Computed values

## In5AtBr4 in C2/m
r2SCAN+rVV10 results
field gradient Vzz (At): -42.9 ×10²¹ V/m²
field gradient's asymmetry (At): 0.65

## HfCo4Cu in F-43m
r2SCAN results
field gradient Vzz (Hf): 0.00 ×10²¹ V/m²
field gradient Vzz (Co): -3.75 ×10²¹ V/m²
field gradient's asymmetry (Co): 0.00
quadrupole coupling size (Co): 38.0 MHz
highest NQR line (Co): 8.15 MHz
field gradient Vzz (Cu): 0.00 ×10²¹ V/m²

## BaUTiO6 in P21/c
r2SCAN results
field gradient Vzz (Ba): -8.73 ×10²¹ V/m²
field gradient's asymmetry (Ba): 0.08
quadrupole coupling size (Ba): 49.8 MHz
highest NQR line (Ba): 24.9 MHz
field gradient Vzz (U): 78.1 ×10²¹ V/m²
field gradient's asymmetry (U): 0.47

## K3CrNp3S8 in R-3m
r2SCAN+rVV10 results
field gradient Vzz (K): -2.25 ×10²¹ V/m²
field gradient's asymmetry (K): 0.05
quadrupole coupling size (K): 3.28 MHz
highest NQR line (K): 1.64 MHz
field gradient Vzz (Cr): -0.90 ×10²¹ V/m²
field gradient's asymmetry (Cr): 0.00

## RbCmS2 in P6_3/mmc
r2SCAN+rVV10 results
field gradient Vzz (Rb): -6.55 ×10²¹ V/m²
field gradient's asymmetry (Rb): 0.00
quadrupole coupling size (Rb): 21.1 MHz
highest NQR line (Rb): 10.6 MHz
field gradient Vzz (S): -0.078 ×10²¹ V/m²
field gradient's asymmetry (S): 0.35

## Ta2Fe5SiB2 in P4/mbm
r2SCAN results
field gradient Vzz (Ta): 18.4 ×10²¹ V/m²
field gradient's asymmetry (Ta): 0.02
quadrupole coupling size (Ta): 1412 MHz
highest NQR line (Ta): 302 MHz
field gradient Vzz (Si): 1.82 ×10²¹ V/m²
field gradient's asymmetry (Si): 0.00

## CdSb-type ZnSb
r2SCAN results
field gradient Vzz (Zn): 4.30 ×10²¹ V/m²
field gradient's asymmetry (Zn): 0.94
quadrupole coupling size (Zn): 12.7 MHz
highest NQR line (Zn): 3.39 MHz
field gradient Vzz (Sb): 20.2 ×10²¹ V/m²
field gradient's asymmetry (Sb): 0.56

## Zr3Ni2IrZn3 in P-62m
r2SCAN results
field gradient Vzz (Zr): 2.21 ×10²¹ V/m²
field gradient's asymmetry (Zr): 0.49
quadrupole coupling size (Zr): 9.41 MHz
highest NQR line (Zr): 2.71 MHz
field gradient Vzz (Ni): 6.73 ×10²¹ V/m²
field gradient's asymmetry (Ni): 0.00

## SrBiSb in P2_1/m
r2SCAN+rVV10 results
field gradient Vzz (Sr): 1.99 ×10²¹ V/m²
field gradient's asymmetry (Sr): 0.06
quadrupole coupling size (Sr): 14.7 MHz
highest NQR line (Sr): 2.45 MHz
field gradient Vzz (Bi): -81.8 ×10²¹ V/m²
field gradient's asymmetry (Bi): 0.13

## MgGa6Al3 in P2_1/m
r2SCAN results
field gradient Vzz (Mg): -0.20 ×10²¹ V/m²
field gradient's asymmetry (Mg): 0.44
quadrupole coupling size (Mg): 0.958 MHz
highest NQR line (Mg): 0.278 MHz

## Mn2Fe2Co2GaAl in P-4m2
r2SCAN results
field gradient Vzz (Fe): -0.90 ×10²¹ V/m²
field gradient's asymmetry (Fe): 0.96
field gradient Vzz (Co): -0.25 ×10²¹ V/m²
field gradient's asymmetry (Co): 0.84
quadrupole coupling size (Co): 2.53 MHz
highest NQR line (Co): 0.501 MHz

## WPd12 in Im-3
r2SCAN results
field gradient Vzz (W): 0.00 ×10²¹ V/m²
field gradient Vzz (Pd): 7.70 ×10²¹ V/m²
field gradient's asymmetry (Pd): 0.06
quadrupole coupling size (Pd): 123 MHz
highest NQR line (Pd): 36.8 MHz

## Ca3MgU2N6 in C2/m
r2SCAN results
field gradient Vzz (Mg): -1.19 ×10²¹ V/m²
field gradient's asymmetry (Mg): 0.26
quadrupole coupling size (Mg): 5.74 MHz
highest NQR line (Mg): 1.70 MHz

## TiTaCAs in P-3m1
r2SCAN results
field gradient Vzz (Ti): 0.56 ×10²¹ V/m²
field gradient's asymmetry (Ti): 0.00
quadrupole coupling size (Ti): 3.34 MHz
highest NQR line (Ti): 0.715 MHz
field gradient Vzz (Ta): -2.37 ×10²¹ V/m²
field gradient's asymmetry (Ta): 0.00

## LiBiGe2O6 in C2/c
r2SCAN results
field gradient Vzz (Li): -0.187 ×10²¹ V/m²
field gradient's asymmetry (Li): 0.28
quadrupole coupling size (Li): 0.180 MHz
highest NQR line (Li): 0.091 MHz
field gradient Vzz (Bi): -9.58 ×10²¹ V/m²
field gradient's asymmetry (Bi): 0.93

## Al2AmSi2O8 in P-3c1
r2SCAN results
field gradient Vzz (Al): -0.92 ×10²¹ V/m²
field gradient's asymmetry (Al): 0.00
quadrupole coupling size (Al): 3.26 MHz
highest NQR line (Al): 0.978 MHz
field gradient Vzz (Si): -1.07 ×10²¹ V/m²
field gradient's asymmetry (Si): 0.00

## CaMgAg in C2/m
r2SCAN results
field gradient Vzz (Ca): 0.76 ×10²¹ V/m²
field gradient's asymmetry (Ca): 0.15
quadrupole coupling size (Ca): 0.748 MHz
highest NQR line (Ca): 0.160 MHz
field gradient Vzz (Mg): -0.51 ×10²¹ V/m²
field gradient's asymmetry (Mg): 0.59

## Ca2YWO6 in C2/m
r2SCAN+U results
field gradient Vzz (W): 12.5 ×10²¹ V/m²
field gradient's asymmetry (W): 0.31

## LaEuRu4Si4 in P4/mmm
r2SCAN results
field gradient Vzz (La): -20.2 ×10²¹ V/m²
field gradient's asymmetry (La): 0.00
quadrupole coupling size (La): 101 MHz
highest NQR line (La): 21.5 MHz
field gradient Vzz (Eu): -18.9 ×10²¹ V/m²
field gradient's asymmetry (Eu): 0.00

## La5Si2P2 in Cmce
r2SCAN+rVV10 results
field gradient Vzz (Si): 2.98 ×10²¹ V/m²
field gradient's asymmetry (Si): 0.18
field gradient Vzz (P): -1.59 ×10²¹ V/m²
field gradient's asymmetry (P): 0.77

## BaAuSn2Ge in I4mm
r2SCAN results
field gradient Vzz (Ba): 3.09 ×10²¹ V/m²
field gradient's asymmetry (Ba): 0.00
quadrupole coupling size (Ba): 17.6 MHz
highest NQR line (Ba): 8.82 MHz
field gradient Vzz (Sn): -14.4 ×10²¹ V/m²
field gradient's asymmetry (Sn): 0.84

## Ta2Cu in I4/mcm
r2SCAN results
field gradient Vzz (Ta): -6.64 ×10²¹ V/m²
field gradient's asymmetry (Ta): 0.25
quadrupole coupling size (Ta): 509 MHz
highest NQR line (Ta): 108 MHz
field gradient Vzz (Cu): 4.12 ×10²¹ V/m²
field gradient's asymmetry (Cu): 0.00

## Sr2MnAlO6 in Fm-3m
r2SCAN+U results
field gradient Vzz (Sr): 0.00 ×10²¹ V/m²
field gradient Vzz (Mn): 0.00 ×10²¹ V/m²
field gradient Vzz (Al): 0.00 ×10²¹ V/m²
field gradient Vzz (O): 5.84 ×10²¹ V/m²
field gradient's asymmetry (O): 0.00
quadrupole coupling size (O): 3.61 MHz

## Ba2HfSeS3 in Immm
r2SCAN+rVV10 results
field gradient Vzz (Ba): -5.88 ×10²¹ V/m²
field gradient's asymmetry (Ba): 0.03
quadrupole coupling size (Ba): 33.6 MHz
highest NQR line (Ba): 16.8 MHz
field gradient Vzz (Hf): 9.58 ×10²¹ V/m²
field gradient's asymmetry (Hf): 0.33